Ca4Ta2O9 [P-3c1, #165] / r²SCAN / calculated least direct gap: 5.09 eV
CdGe2I6 [P-31m] / r2SCAN+D4 / calculated least direct gap: 2.60 eV
Cs2KYCl6 [Fm-3m, #225] / HSE06 / calculated least direct gap: 6.62 eV
RbCu3I4 [P2] / HSE06 / calculated least direct gap: 3.33 eV